Calculated properties

| Compound | Symmetry | System | Functional | Intraband plasma frequency [eV] |
|---|---|---|---|---|
| LaNbSi3 | P63/mmc | wavelength: 633, thickness: 10 | PBEsol, from the optical spectrum | 3.06 |